According to HISS+SOC, CuAuS₂F₂ (P2/m, no. 10) (1 + 1 superlattice) has a computed VBM–CBM gap of 0.0 eV.

At the an optimally tuned hybrid with spin-orbit coupling level, AgSbS₁₆F₆ (C2/c, no. 15) shows a computed VBM–CBM gap of 4.8 eV.

According to hybrid DFT (HSE06), layered perovskite K₂NiF₄ (remark: not the ground state) has a computed VBM–CBM gap of 5.4 eV.

At the r2SCAN+U level, BeMn₂F₆ (Ccce, no. 68) shows a computed VBM–CBM gap of 4.9 eV.